Simulation summary

## RhSbTe (P2_13), evaluated at temperature T = 600 K
r²SCAN results
phonon thermal conductivity: 7.9 W/m-K
phonon thermal conductivity of the isotopically pure crystal: 8.1 W/m-K
phonon thermal conductivity κ_ph in grains of size 100 nm: 5.3 W/m-K
lattice thermal diffusivity: 4.3 mm²/s
ρc_v: 1.83 MJ/(m³ K)
anharmonic phonon linewidth as a percentage of phonon frequency (weighted by heat capacity): 0.63

## Li4NpO5 (I4/m)
r2SCAN+rVV10 results
remark: without scattering by spins
BTE-calculated LTC along the a axis at 300 K using r2SCAN: 4.14 W/m-K
r2SCAN lattice thermal conductivity κ_L in the b direction at 300 K from the phonon Boltzmann equation: 4.14 W/m-K
lattice thermal conductivity along the c axis at 300 K (BTE, r2SCAN): 4.59 W/m-K
Tr(κ_L)/3 of the isotopically pure material at 300 K (BTE, r2SCAN functional): 4.31 W/m-K
κ_L along the highest-κ direction at 300 K (r2SCAN, BTE): 4.59 W/m-K

## Ba2MnS4 (I4/mmm)
r2SCAN+rVV10 results
Ba 5d PDOS at E_F (states/eV/Ba atom): 0.097
Mn 3d PDOS at E_F (states/eV/Mn atom): 0.13
S 3p PDOS at E_F (states/eV/S atom): 0.99

## F-43m NdPdBi(110) on Fd-3m Si(111), fit 2
r2SCAN+rVV10 results
W_sep: 2.24 J m-2
minimum interfacial distance: 2.40 angstrom
potential step due to the interface dipole: -1.09 eV

## TiRu3Al2 (Cmmm)
HSE results
remark: without LO-TO splitting
highest phonon wavenumber at q = 0 (without LO–TO splitting): 349 cm-1

## Ba6PtTi5O18 (P3m1)
r²SCAN results
avg. on-site spring constant k of Ba: 109 N/m
avg. on-site spring constant k of Pt: 657 N/m
avg. on-site spring constant k of Ti: 331 N/m
avg. on-site spring constant k of O: 176 N/m

## VCoIr (P6_3/mmc)
r²SCAN results
atomic volume: 12.5 Å³ per atom

## PtTe2 (P-3m1)
rev-vdW-DF2 results
N(E) within ~0.2 eV of E_F: 0.426 states/eV per atom
mean magnitude of the group velocity on the Fermi surface: 5.225 10⁵ m/s

## Ti2Rh2Co2ZnAl (P-4m2)
HSE results
computed energy gap: 0.00 eV

## cubic WO3, +2.4% (111) biaxial strain
HSE results
lowest zone-center optical phonon frequency (negative if imaginary): -383.6 cm-1

## Cs2S2 (Immm)
r2SCAN+rVV10 results
bulk modulus: 15 GPa

## alacranite (As8S9) (P2/c), (11-1) surface
r2SCAN+rVV10 results
surface energy per unit area: 0.15 J m-2